Computed values

At the DFT (r2SCAN) level, intermetallic BaIrIn3 [Pnma, #62] shows a ρλ along the worst axis of 32.1 ×10⁻¹⁶ Ω m².
At the DFT (r2SCAN) level, intermetallic Ca2Ni4ZnGa3 [P-4m2, #115] shows a ρλ along the worst axis of 18.7 ×10⁻¹⁶ Ω m² and a current spin polarization of 21 %.
At the DFT (r2SCAN) level, Ba2CoZn4 [I4/mmm] shows a ρλ along the worst axis of 50.7 ×10⁻¹⁶ Ω m².
At the DFT (r2SCAN) level, magnesium iridium germanide (MgIrGe) [P-62m, #189] shows a ρλ along the worst axis of 28.0 ×10⁻¹⁶ Ω m².
According to r2SCAN+rVV10, Y8ZnTe4Se3 [R-3m, #166] has a ρλ along the worst axis of 40.7 ×10⁻¹⁶ Ω m².
At the DFT (r2SCAN) level, intermetallic LaPt4In4 [P63/mmc, #194] shows a ρλ along the worst axis of 36.6 ×10⁻¹⁶ Ω m².
At the DFT (r2SCAN) level, intermetallic Ba3Sn13 [Amm2, #38] shows a ρλ along the worst axis of 62.2 ×10⁻¹⁶ Ω m².
According to DFT (r2SCAN), intermetallic LaIrZn2Al [Imm2, #44] has a ρλ along the worst axis of 29.2 ×10⁻¹⁶ Ω m².
According to DFT (r2SCAN), intermetallic V5W7 [C2/m, #12] has a ρλ along the worst axis of 9.15 ×10⁻¹⁶ Ω m².
According to DFT (r2SCAN), Ni2AlSi3 [C2221] has a ρλ along the worst axis of 32.5 ×10⁻¹⁶ Ω m².
At the r2SCAN+rVV10 level, NbSe2 [R-3m] shows a ρλ along the worst axis of 51.5 ×10⁻¹⁶ Ω m².
At the DFT (r2SCAN) level, Ti2PtAs2 [P63/mmc] shows a ρλ along the worst axis of 44.6 ×10⁻¹⁶ Ω m².